Al1 Gd3 Ni1 S7 (P6$_3$, no. 173), at T = 300 K | DFT-r2SCAN | lattice thermal conductivity 1.9 W/(m K) | isotopically pure lattice thermal conductivity 1.9 W/(m K) | lattice thermal conductivity in 100 nm grains 1.3 W/(m K) | lattice thermal diffusivity 1.0 mm²/s | isochoric heat capacity 1.81 MJ/(m³ K) | heat capacity weighted anharmonic linewidth percent of frequency 2.1
β-CsBiS$_2$ | DFT-r2SCAN | formation energy -0.89 eV/atom
K2MnUTe4 (P2/m) | r2SCAN+rVV10 | sizes of spin moments (with spin-orbit coupling, Mn) 4.52 μB | sizes of spin moments (with spin-orbit coupling, U) 2.14 μB | net spin moment (with spin-orbit coupling) 6.92 μB per formula unit
Sc4Ni2C5 (Pmm2) | DFT-r2SCAN | bulk modulus 165 GPa